DFT results

AgGa3As2Se2 (space group P-4m2), O(As) center; r²SCAN with HSE06 band edges; E_ZPL (hole capture, initial charge 0) 0.71 eV; relaxation energy E_rel (hole capture, initial charge 0) 0.12 eV; average phonon energy ⟨ħω⟩ for hole trapping at a defect of charge 0 25 meV; lower bound on the Huang–Rhys factor S for hole capture in charge state 0 4.8; classical barrier for nonradiative hole capture in charge state 0 0.73 eV; emission peak energy for radiative hole capture in charge state 0 0.59 eV
Zn4O(AsO4)2 (space group P21/c), N on O's site, site 4e at 0.28 0.18 0.15; r²SCAN with HSE06 band edges; zero-phonon line for electron capture in charge state 0 2.33 eV; relaxation energy for electron capture in charge state 0 1.08 eV; mean phonon energy ħω for electron capture at q = 0 56 meV; lower bound on the HR factor for electron capture at charge 0 19.2; classical ΔEb for nonradiative electron capture at charge 0 0.36 eV; peak photon energy emitted if electron capture by the 0 charge state is radiative 1.25 eV
indium aluminum phosphide In7AlP8 (space group F-43m), V(Al) center; r²SCAN+rVV10 with HSE06 band edges (remark: further charges may be stable); zero-phonon line for electron capture in charge state -2 0.95 eV; relaxation energy for electron capture in charge state -2 0.15 eV; mean phonon energy ħω for electron capture at q = -2 23 meV; peak photon energy emitted if electron capture by the -2 charge state is radiative 0.80 eV
La2W2O9 (space group P-1), interstitial H; r²SCAN with HSE06 band edges; E_ZPL (hole capture, initial charge 0) 3.66 eV; relaxation energy E_rel (hole capture, initial charge 0) 0.97 eV; average phonon energy ⟨ħω⟩ for hole trapping at a defect of charge 0 78 meV; lower bound on the Huang–Rhys factor S for hole capture in charge state 0 12.5; classical barrier for nonradiative hole capture in charge state 0 1.85 eV; emission peak energy for radiative hole capture in charge state 0 2.68 eV
columbite-type MgV2O6 (space group Pbcn), Mo on V's site; r²SCAN with HSE06 band edges (remark: further charges may be stable); E_ZPL (hole capture, initial charge 0) 2.64 eV; relaxation energy E_rel (hole capture, initial charge 0) 0.85 eV; average phonon energy ⟨ħω⟩ for hole trapping at a defect of charge 0 82 meV; lower bound on the Huang–Rhys factor S for hole capture in charge state 0 10.3; classical barrier for nonradiative hole capture in charge state 0 0.94 eV; emission peak energy for radiative hole capture in charge state 0 1.79 eV
calcium vanadium oxide Ca2V2O7 (space group C2/m), Mo(V) center; r²SCAN with HSE06 band edges; E_ZPL (hole capture, initial charge 0) 3.74 eV; relaxation energy E_rel (hole capture, initial charge 0) 0.60 eV; average phonon energy ⟨ħω⟩ for hole trapping at a defect of charge 0 89 meV; lower bound on the Huang–Rhys factor S for hole capture in charge state 0 6.8; emission peak energy for radiative hole capture in charge state 0 3.14 eV
Al7BN8 (space group Cm), B(Al) center, position 2a, x/a = 0.52, y/b = 0, z/c = 0.0; HSE; zero-phonon line for electron capture in charge state +1 4.19 eV; relaxation energy for electron capture in charge state +1 1.18 eV; mean phonon energy ħω for electron capture at q = +1 78 meV; lower bound on the HR factor for electron capture at charge +1 15.1; classical ΔEb for nonradiative electron capture at charge +1 1.93 eV; peak photon energy emitted if electron capture by the +1 charge state is radiative 3.02 eV
magnesium beryllium sulfide MgBeS2 (space group I-42d), Be(Mg) center; r²SCAN with HSE06 band edges; zero-phonon line for electron capture in charge state +1 3.95 eV; relaxation energy for electron capture in charge state +1 1.18 eV; mean phonon energy ħω for electron capture at q = +1 35 meV; lower bound on the HR factor for electron capture at charge +1 33.3; classical ΔEb for nonradiative electron capture at charge +1 1.62 eV; peak photon energy emitted if electron capture by the +1 charge state is radiative 2.77 eV
SrCa3Hf4O12 (space group Pm), N on O's site, site 2c at 0.69 0.31 0.66; r²SCAN with HSE06 band edges (remark: further charges may be stable); zero-phonon line for electron capture in charge state 0 3.81 eV; relaxation energy for electron capture in charge state 0 1.27 eV; mean phonon energy ħω for electron capture at q = 0 52 meV; lower bound on the HR factor for electron capture at charge 0 24.5; peak photon energy emitted if electron capture by the 0 charge state is radiative 2.54 eV
tetragonal ZrO2, Co(Zr) center; DD-RSH-CAM (remark: further charges may be stable); zero-phonon line for electron capture in charge state -1 4.15 eV; relaxation energy for electron capture in charge state -1 1.37 eV; mean phonon energy ħω for electron capture at q = -1 68 meV; lower bound on the HR factor for electron capture at charge -1 20.2; classical ΔEb for nonradiative electron capture at charge -1 1.41 eV; peak photon energy emitted if electron capture by the -1 charge state is radiative 2.78 eV
chalcopyrite ZnSiAs2 (space group I-42d), Cr on Zn's site; r²SCAN with HSE06 band edges; E_ZPL (hole capture, initial charge -1) 1.06 eV; relaxation energy E_rel (hole capture, initial charge -1) 0.11 eV; average phonon energy ⟨ħω⟩ for hole trapping at a defect of charge -1 27 meV; lower bound on the Huang–Rhys factor S for hole capture in charge state -1 4.1; classical barrier for nonradiative hole capture in charge state -1 2.03 eV; emission peak energy for radiative hole capture in charge state -1 0.95 eV
calcium aluminum oxide Ca2Al2O5 (space group Fmmm), O(i) center; r²SCAN with HSE06 band edges (remark: further charges may be stable); zero-phonon line for electron capture in charge state -1 2.87 eV; relaxation energy for electron capture in charge state -1 2.18 eV
Cd2(SO4)(OH)2 (space group C2/c), Cd vacancy; r²SCAN with HSE06 band edges; zero-phonon line for electron capture in charge state -1 1.99 eV; relaxation energy for electron capture in charge state -1 1.37 eV; mean phonon energy ħω for electron capture at q = -1 94 meV; classical ΔEb for nonradiative electron capture at charge -1 0.07 eV
Na6MgS4 (space group P63mc), S vacancy, site 2b at 1/3 2/3 0.06; r²SCAN with HSE06 band edges (remark: further charges may be stable); E_ZPL (hole capture, initial charge +1) 1.89 eV; relaxation energy E_rel (hole capture, initial charge +1) 0.93 eV; average phonon energy ⟨ħω⟩ for hole trapping at a defect of charge +1 27 meV; lower bound on the Huang–Rhys factor S for hole capture in charge state +1 34.9; classical barrier for nonradiative hole capture in charge state +1 0.25 eV; emission peak energy for radiative hole capture in charge state +1 0.96 eV
RbNa2BO3 (space group Pmmn), Be(B) center; r²SCAN with HSE06 band edges (remark: further charges may be stable); zero-phonon line for electron capture in charge state 0 2.63 eV; relaxation energy for electron capture in charge state 0 1.21 eV; mean phonon energy ħω for electron capture at q = 0 71 meV; lower bound on the HR factor for electron capture at charge 0 17.1; classical ΔEb for nonradiative electron capture at charge 0 0.42 eV; peak photon energy emitted if electron capture by the 0 charge state is radiative 1.42 eV
chalcopyrite CuGaS2 (space group I-42d), N(S) center; r²SCAN with HSE06 band edges (remark: further charges may be stable); zero-phonon line for electron capture in charge state 0 1.65 eV; relaxation energy for electron capture in charge state 0 0.15 eV; mean phonon energy ħω for electron capture at q = 0 35 meV; lower bound on the HR factor for electron capture at charge 0 4.4; classical ΔEb for nonradiative electron capture at charge 0 3.64 eV; peak photon energy emitted if electron capture by the 0 charge state is radiative 1.50 eV
magnesium mercury telluride Mg3HgTe4 (space group P-43m), Te(Hg) center; r²SCAN+rVV10 with HSE06 band edges (remark: further charges may be stable); zero-phonon line for electron capture in charge state +1 1.27 eV; relaxation energy for electron capture in charge state +1 0.53 eV; mean phonon energy ħω for electron capture at q = +1 18 meV; lower bound on the HR factor for electron capture at charge +1 29.0; classical ΔEb for nonradiative electron capture at charge +1 0.26 eV; peak photon energy emitted if electron capture by the +1 charge state is radiative 0.74 eV
cubic HfV2O7 (space group Pa-3), Cl(O) center, Wyckoff 24d, x = 0.06, y = 0.7, z = 0.41; r²SCAN with HSE06 band edges (remark: further charges may be stable); E_ZPL (hole capture, initial charge 0) 3.20 eV; relaxation energy E_rel (hole capture, initial charge 0) 0.89 eV; average phonon energy ⟨ħω⟩ for hole trapping at a defect of charge 0 92 meV; lower bound on the Huang–Rhys factor S for hole capture in charge state 0 9.6; emission peak energy for radiative hole capture in charge state 0 2.31 eV
bismuth zinc vanadium oxide BiZn2VO6 (space group P-1), v(Bi) center; r²SCAN with HSE06 band edges; zero-phonon line for electron capture in charge state -2 1.99 eV; relaxation energy for electron capture in charge state -2 1.12 eV; mean phonon energy ħω for electron capture at q = -2 36 meV; lower bound on the HR factor for electron capture at charge -2 31.3; classical ΔEb for nonradiative electron capture at charge -2 0.17 eV; peak photon energy emitted if electron capture by the -2 charge state is radiative 0.87 eV
magnesium titanium oxide Mg6TiO8 (space group Fm-3m), O(i) center; r²SCAN with HSE06 band edges; zero-phonon line for electron capture in charge state +1 4.07 eV; relaxation energy for electron capture in charge state +1 1.51 eV; peak photon energy emitted if electron capture by the +1 charge state is radiative 2.57 eV; photoluminescence linewidth at room temperature for recombination of a conduction-band electron with the defect in charge state +1 0.84 eV
hexagonal La2O3 (space group P-3m1), W on La's site; HSE; E_ZPL (hole capture, initial charge +2) 3.17 eV; relaxation energy E_rel (hole capture, initial charge +2) 1.18 eV; average phonon energy ⟨ħω⟩ for hole trapping at a defect of charge +2 66 meV; lower bound on the Huang–Rhys factor S for hole capture in charge state +2 17.9; classical barrier for nonradiative hole capture in charge state +2 0.84 eV; emission peak energy for radiative hole capture in charge state +2 1.99 eV
δ-BiB3O6, Si(B) center, position 4a, x/a = 0.07, y/b = 0.67, z/c = 0.55; r²SCAN with HSE06 band edges (remark: further charges may be stable); E_ZPL (hole capture, initial charge 0) 4.55 eV; relaxation energy E_rel (hole capture, initial charge 0) 1.22 eV; average phonon energy ⟨ħω⟩ for hole trapping at a defect of charge 0 68 meV; classical barrier for nonradiative hole capture in charge state 0 2.29 eV; emission peak energy for radiative hole capture in charge state 0 3.34 eV; emission bandwidth at room temperature for hole capture by a center of charge 0 0.73 eV
silver gallium aluminum telluride Ag2GaAlTe4 (space group I-4), Ga(Ag) center, position 2a, x/a = 0, y/b = 0, z/c = 0; r²SCAN+rVV10 with HSE06 band edges (remark: further charges may be stable); zero-phonon line for electron capture in charge state +2 0.97 eV; relaxation energy for electron capture in charge state +2 0.26 eV; mean phonon energy ħω for electron capture at q = +2 17 meV; lower bound on the HR factor for electron capture at charge +2 15.6; classical ΔEb for nonradiative electron capture at charge +2 0.48 eV; peak photon energy emitted if electron capture by the +2 charge state is radiative 0.70 eV
Y2Mo3O12 (space group Pba2), Mg on Y's site, site 4c at 0.19 0.5 0.47; r²SCAN with HSE06 band edges; zero-phonon line for electron capture in charge state 0 3.59 eV; relaxation energy for electron capture in charge state 0 1.13 eV; mean phonon energy ħω for electron capture at q = 0 81 meV; lower bound on the HR factor for electron capture at charge 0 13.9; classical ΔEb for nonradiative electron capture at charge 0 1.33 eV; peak photon energy emitted if electron capture by the 0 charge state is radiative 2.46 eV